Q: What does DFT-HSE06 give for a native O interstitial in Sn₀.₃₃₃₃O₀.₆₆₆₇ glass (mean over sites) (remark: this method failed its lab check; a learned potential made the glass)?
A: The charge-state transition level (0/+1) referenced to the VBM is 1.46 eV, the charge-state transition level (0/+1) under the CBM is 0.84 eV, the charge-state transition level (−2/−1) referenced to the VBM is 1.56 eV, the charge-state transition level (−2/−1) under the CBM is 0.75 eV, the charge-state transition level (−2/0) referenced to the VBM is 1.97 eV and the charge-state transition level (−2/0) under the CBM is 0.33 eV.

Task: estimate the DFT-r2SCAN result for hexagonal titanium in P6₃/mmc.
Answer: L* value 78, CIE a* 1, CIE b* 0.00 and colour coordinate C* (CIELAB) 1

Task: estimate the DFT-HSE06 result for a pair made of a native O interstitial and Ge substituting for Si in alpha-quartz silicon(IV) oxide in P3₂21.
Answer: μ_spin(q = +2) 2 Bohr magnetons, μ_spin(q = +1) 1 Bohr magnetons and μ_spin(q = 0) 0 Bohr magnetons

Task: estimate the DFT-HSE06 result for trigonal HfZr₂Se₆ in P3̄m1.
Answer: clamped-ion dielectric permittivity ε(∞) 9.27, index of refraction 3.04, optical birefringence 0.882, optical reflectivity at photon energies below E_g 0.256 and electronic polarizability 40.2 Å³ per formula unit

Q: What does PBEsol+SOC give for orthorhombic Ta₂Al₃Co₃ in C222?
A: The calculated energy band gap is 0.0 eV.

Q: What does DFT-r2SCAN give for rhombohedral Sc₃C(0001) in R3̄m (top layer a half-occupied layer of C, then Sc)?
A: The mean in-plane tensile surface stress is -0.2 N/m.

Q: What does DFT-r2SCAN give for monoclinic Sr₃MgGe₂O₈ in C2/c?
A: The enthalpy of formation is -2.7 eV per atom.

Task: estimate the DFT-r2SCAN result for monoclinic RbBS₃ in P2₁/c (at 300 K).
Answer: phononic part of the thermal conductivity 0.96 W/(m·K), lattice thermal conductivity without isotope scattering 0.98 W/(m·K), phonon thermal conductivity for a grain size of 100 nm 0.87 W/(m·K), thermal diffusivity due to phonons 0.68 mm²/s, heat capacity at constant volume (C_v) 1.40 MJ/(m³ K) and heat-capacity-weighted anharmonic phonon linewidth as a percentage of frequency 3.3

Task: estimate the r2SCAN+rVV10 with HSE06 band edges result for P63/mmc ZrNi3(10-11) on R-3m B6As(01-12) (remark: this method failed a lab check: a barrier's change between two metals on one substrate).
Answer: E_c − E_F at the interface 1.47 eV and E_F − E_v at the interface 1.92 eV

Q: What does DFT-r2SCAN give for BaSr4Ag in P21/m?
A: The atomisation energy per atom is 2.05 eV per atom and the density is 3.21 g cm⁻³.

Task: estimate the DFT-r2SCAN result for Sc3Pt4Al in P4/mmm.
Answer: spectral position of the reflectivity minimum 400 nm and R_min at the reflectivity dip 23 %

Q: What does DFT-r2SCAN give for orthorhombic Cs₂PbGeO₄ in Pmmn?
A: The average volume of cesium atoms by Bader partitioning is 34.0 Å³, the average volume of lead atoms by Bader partitioning is 26.3 Å³, the average volume of germanium atoms by Bader partitioning is 8.3 Å³ and the average volume of oxygen atoms by Bader partitioning is 17.2 Å³.

Q: What does r2SCAN with HSE06 band edges give for antisite Pt on the Mg sublattice in orthorhombic MgPd₂PtO₆ in Cmmm (in equilibrium with the phases into which the crystal would decompose)?
A: The defect formation energy of the +1 charge state for E_F at the valence band edge is 1.22 eV and the defect formation energy of the 0 charge state for E_F at the valence band edge is 1.69 eV.

Task: estimate the DFT-r2SCAN result for monoclinic PdAu₂Ge₄ in P2/m.
Answer: V_zz(Pd) 2.60 ×10²¹ V/m², unsigned quadrupole coupling constant (QCC) of Pd 41.5 MHz and highest Pd NQR frequency 12.4 MHz

Task: estimate the r2SCAN shifted to the HSE06 gap result for monoclinic KAsOF₄ in P2₁/c.
Answer: E_onset (direct absorption, α = 1/μm) 6.77 eV, calculated excess of the optical onset over the energy gap 0.38 eV, direct contribution to the absorption coefficient at 589 nm 0.00 per μm and ideal solar cell efficiency for a 0.5 μm thick absorber with direct absorption only 0.0 %

Q: What does DFT-r2SCAN give for Ni2PdCu5 in C2/m?
A: The unsigned quadrupole coupling constant (QCC) of Pd is 17.8 MHz and the highest Pd NQR frequency is 5.07 MHz.

Q: What does r2SCAN+rVV10 give for monoclinic Ag₃BrCl₃ in P2₁/m?
A: The volume is 23 Å3/atom.

Q: What does r2SCAN+U give for Sr2EuCu2RuO8 in P4/mmm?
A: The hull distance is 12 meV atom⁻¹ and the density is 6.61 g cm⁻³.

Q: What does DFT-r2SCAN give for orthorhombic KTiTaO₅ in Pnma?
A: The V_zz(K) is -1.35 ×10²¹ V/m², the K-site field-gradient asymmetry parameter is 0.69, the unsigned quadrupole coupling constant (QCC) of K is 1.97 MHz, the highest K NQR frequency is 1.06 MHz, the V_zz(Ti) is 0.94 ×10²¹ V/m² and the Ti-site field-gradient asymmetry parameter is 0.98.

Task: estimate the DD-RSH-CAM result for Li substituting for Zn in wurtzite zinc telluride in P6₃mc.
Answer: charge-state transition level (−1/0) referenced to the VBM 0.09 eV and charge-state transition level (−1/0) under the CBM 2.75 eV
In experiments on ZnTe (F-43m), the defect level above the valence band is 60.5 meV (for Li, acceptor).

Q: What does r2SCAN + spin-orbit coupling give for monoclinic BiTeS in C2/m (remark: The undoped crystal's own electrons and holes change the coefficient by 10 μV/K or more up to 10²⁰ per cm³ at 300 K, up to 10²⁰ at 600 K and up to 10²¹ at 900 K, and the second set's often at heavier doping and lower temperature too. Those values, of which some even have their sign reversed, hang on the overlap, and on giving electrons and holes the same relaxation time. r2SCAN can close a real gap. HSE06 gives these bands no gap)?
A: The electrical conductivity per relaxation time σ/τ of the undoped material in its most conductive direction at room temperature is 54 ×10¹⁸ per Ω m s, the electrical conductivity per relaxation time σ/τ of the undoped material in its most conductive direction at 600 K is 74 ×10¹⁸ per Ω m s, the electrical conductivity per relaxation time σ/τ of the undoped material in its most conductive direction at 900 K is 100 ×10¹⁸ per Ω m s, the undoped σ/τ along the second-best conducting axis at room temperature is 15 ×10¹⁸ per Ω m s, the undoped σ/τ along the second-best conducting axis at 600 K is 18 ×10¹⁸ per Ω m s and the undoped σ/τ along the second-best conducting axis at 900 K is 20 ×10¹⁸ per Ω m s.

Task: estimate the r2SCAN+rVV10 result for monoclinic C₁₀H₁₂Cl₂N₂Si in C2/c.
Answer: K/G 4.60, compressional wave velocity 3.39 km s⁻¹, shear wave velocity 1.39 km s⁻¹, mean sound speed 1.57 km s⁻¹, Debye characteristic temperature 213 K and κ_L,min 0.71 W/(m·K)

Task: estimate the DFT-r2SCAN result for CaCrFeC2 in I-4m2.
Answer: L* value 67, CIE a* 2, CIE b* 3 and colour coordinate C* (CIELAB) 4

Q: What does r2SCAN + spin-orbit coupling give for p-type transport in orthorhombic YAuO₃ in Pbcm?
A: The peak thermoelectric power factor per relaxation time at room temperature is 21 ×10¹⁰ W/(m K² s), the peak thermoelectric power factor per relaxation time at 600 K is 28 ×10¹⁰ W/(m K² s) and the peak thermoelectric power factor per relaxation time at 900 K is 29 ×10¹⁰ W/(m K² s).

Task: estimate the DFT-r2SCAN result for orthorhombic TiTaCo in Fddd.
Answer: DOS at E_F with SOC 0.97 per eV per atom and atomization energy per atom with SOC 5.75 eV per atom

Q: What does DFT-r2SCAN give for Al at infinite dilution in tetragonal TiVN₂ in P4/mmm (remark: it replaces V)?
A: The solution energy E_sol at solute saturation is 0.59 eV and the solute relaxation volume is -1.1 Å³ per solute atom.

Task: estimate the r2SCAN + spin-orbit coupling result for tetragonal Cs₂PdI₂Cl₄ in I4/mmm (remark: The undoped crystal's own electrons and holes change the coefficient by 10 μV/K or more up to 10¹⁸ per cm³ at 600 K and up to 10¹⁹ at 900 K, and the second set's often at heavier doping and lower temperature too. Those values, of which some even have their sign reversed, hang on the gap, and on giving electrons and holes the same relaxation time. r2SCAN usually makes a gap too narrow. HSE06 gives these bands a gap of 1.30 eV).
Answer: S_a (undoped, 600 K) 221 uV/K, S_a (undoped, 900 K) 180 uV/K, thermopower S (undoped, c direction, 600 K) -642 uV/K and thermopower S (undoped, c direction, 900 K) -467 uV/K

Task: estimate the WC result for cubic NiRhPdGa in F4̄3m (+2% biaxial strain in the (001) plane).
Answer: density of states N(E) averaged over approximately E_F ± 0.2 eV 1.119 states/eV per atom, avg. Fermi velocity v_F 1.731 10⁵ m/s, spin polarization near the Fermi level -60.26 % and maximum atom-resolved spin moment 0.541 Bohr magnetons

Task: estimate the r2SCAN+U, at the ground state's structure result for langasite-type La₃Ga₅ZrO₁₄.
Answer: predicted Ce³⁺ 5d level position below the host CBM 0.00 eV

Task: estimate the optB88-vdW result for trigonal YLuH₂ClI₃ in P3m1 (1 + 1 superlattice) (remark: doubtful: it includes the strain energy of another functional's geometry).
Answer: enthalpy of formation -1.6 eV per atom

Q: What does DFT-r2SCAN give for Sc5NbRu6 in Immm?
A: The average volume of scandium atoms by Bader partitioning is 9.9 Å³, the average volume of niobium atoms by Bader partitioning is 13.6 Å³ and the average volume of ruthenium atoms by Bader partitioning is 21.8 Å³.

Task: estimate the LAK result for rhombohedral InSnPS₆ in R3.
Answer: direction-averaged hole mass m_h (harmonic mean) 0.744 m_0